DFT results

Task: estimate the r2SCAN+U result for FeCrVO7 (iron chromium vanadium oxide) (space group Cc).
Answer: cell volume V (Z = 4) 719.6 Å³

Task: estimate the r²SCAN result for SrPdF4 (strontium palladium fluoride) (space group I4/mcm).
Answer: unit cell volume (24 atoms) 362.4 Å³ and volume per atom 15.10 Å³

Task: estimate the r2SCAN+rVV10 result for ThLaCaB3N6 (space group P-1).
Answer: volume of the unit cell (24 atoms) 291.8 Å³

Task: estimate the MACE-MPA-0 (machine-learned potential) result for intermetallic Rh2CuAl (space group P2/m).
Answer: volume of the unit cell 54.47 Å³ and number of atoms in the cell 4

Q: What does r²SCAN give for intermetallic Sc2IrAg (space group Fm-3m)?
A: The unit cell volume is 287.4 Å³ and the number of atoms in the cell is 16.

Q: What does GGA-PBEsol give for NaCoCl3 (sodium cobalt chloride) (space group Cmcm)?
A: The unit-cell volume (20 atoms) is 382.5 Å³ and the volume per atom is 19.13 Å³.

Task: estimate the r²SCAN result for Co5Si3 (cobalt silicide) (space group I4/mcm).
Answer: unit cell volume 346.9 Å³, number of atoms in the cell 32 and volume per atom 10.84 Å³

Task: estimate the r2SCAN+rVV10 result for Sb2XeF14 (space group P-1).
Answer: unit-cell volume (34 atoms) 488.9 Å³